Compound & Symmetry & Functional & Result \\
\hline
orthorhombic gadolinium hafnium oxide (Gd$_{2}$HfO$_{5}$) & Pnma & r²SCAN and HSE06 & vibrational frequency with the highest IR intensity 229 cm-1; maximum IR mode intensity 937 km/mol; total infrared intensity 6676 km/mol; highest polar LO phonon frequency 772 cm-1 \\
tetragonal AgCuCdSiS$_{4}$ & I-4 & DFT-r2SCAN & explicit (electron-phonon) part of the temperature derivative of the energy gap at 300 K -0.22 meV/K; zero-point vibrational correction to the bandgap without lattice expansion -79 meV; constant-volume vibrational band-gap renormalisation at 300 K -117 meV \\
trigonal barium iron bismuth oxide (Ba$_{3}$FeBi$_{2}$O$_{9}$) & P-3m1 & DFT-PBEsol & density of states within about 0.4 eV of the Fermi energy 0.192 states/eV per atom; spin polarization around the Fermi energy -41.73 %; largest local spin magnetic moment μ$_{spin}$ 2.649 Bohr magnetons \\
6H-cadmium diiodide & P-3m1 & r²SCAN+rVV10 & energy spacing of the two uppermost valence bands 0.00 eV \\